compound  symmetry  theory  result
La2Ni3CuSb4  P-4m2  r2SCAN meta-GGA  field gradient Vzz (La) 1.79 ×10²¹ V/m²; field gradient's asymmetry (La) 0.96; quadrupole coupling size (La) 8.92 MHz; highest NQR line (La) 1.72 MHz; field gradient Vzz (Cu) -0.81 ×10²¹ V/m²; field gradient's asymmetry (Cu) 0.00
YPtCrO6  P-31c  r2SCAN meta-GGA  field gradient Vzz (Y) -3.18 ×10²¹ V/m²; field gradient's asymmetry (Y) 0.66; field gradient Vzz (Cr) 4.07 ×10²¹ V/m²; field gradient's asymmetry (Cr) 0.47; quadrupole coupling size (Cr) 14.8 MHz; highest NQR line (Cr) 7.65 MHz
La₅Pd₂Al  I4/mcm  r2SCAN meta-GGA  field gradient Vzz (Pd) -5.93 ×10²¹ V/m²; field gradient's asymmetry (Pd) 0.06; quadrupole coupling size (Pd) 94.6 MHz; highest NQR line (Pd) 28.4 MHz; field gradient Vzz (Al) -0.27 ×10²¹ V/m²; field gradient's asymmetry (Al) 0.00
La₂MgIr₃Si₄  P-4m2  r2SCAN meta-GGA  field gradient Vzz (La) 6.44 ×10²¹ V/m²; field gradient's asymmetry (La) 0.80; quadrupole coupling size (La) 32.1 MHz; highest NQR line (La) 6.41 MHz; field gradient Vzz (Mg) 0.48 ×10²¹ V/m²; field gradient's asymmetry (Mg) 0.00
ScZrPt₂  Cmcm  r2SCAN meta-GGA  field gradient Vzz (Sc) -1.19 ×10²¹ V/m²; field gradient's asymmetry (Sc) 0.52; quadrupole coupling size (Sc) 6.32 MHz; highest NQR line (Sc) 1.32 MHz; field gradient Vzz (Zr) -1.35 ×10²¹ V/m²; field gradient's asymmetry (Zr) 0.94
Li2UMo2O10  P-1  r2SCAN meta-GGA  field gradient Vzz (Li) -0.039 ×10²¹ V/m²; field gradient's asymmetry (Li) 0.48; quadrupole coupling size (Li) 0.037 MHz; highest NQR line (Li) 0.019 MHz; field gradient Vzz (U) 85.9 ×10²¹ V/m²; field gradient's asymmetry (U) 0.08
Pt2In2O7  Fd-3m  r2SCAN meta-GGA  field gradient Vzz (In) -9.13 ×10²¹ V/m²; field gradient's asymmetry (In) 0.00; quadrupole coupling size (In) 170 MHz; highest NQR line (In) 28.4 MHz
Na₄NpO₄(OH)₃·2H₂O  P-1  r2SCAN meta-GGA  field gradient Vzz (Np) -68.9 ×10²¹ V/m²; field gradient's asymmetry (Np) 0.47
SrPd₂Al₃  P6/mmm  r2SCAN meta-GGA  field gradient Vzz (Pd) 5.79 ×10²¹ V/m²; field gradient's asymmetry (Pd) 0.62; quadrupole coupling size (Pd) 92.4 MHz; highest NQR line (Pd) 26.0 MHz
SnICl  Pnma  r²SCAN+rVV10  field gradient Vzz (Cl) 7.22 ×10²¹ V/m²; field gradient's asymmetry (Cl) 0.03; quadrupole coupling size (Cl) 14.3 MHz; highest NQR line (Cl) 7.13 MHz
TaCo₃In₂  P4/mmm  r2SCAN meta-GGA  field gradient Vzz (Ta) 17.3 ×10²¹ V/m²; field gradient's asymmetry (Ta) 0.00; quadrupole coupling size (Ta) 1326 MHz; highest NQR line (Ta) 284 MHz; field gradient Vzz (In) -4.67 ×10²¹ V/m²; field gradient's asymmetry (In) 0.00
AgAu₆Al₂  Amm2  r2SCAN meta-GGA  field gradient Vzz (Ag) -4.80 ×10²¹ V/m²; field gradient's asymmetry (Ag) 0.28; field gradient Vzz (Al) 2.34 ×10²¹ V/m²; field gradient's asymmetry (Al) 0.75; quadrupole coupling size (Al) 8.30 MHz; highest NQR line (Al) 2.29 MHz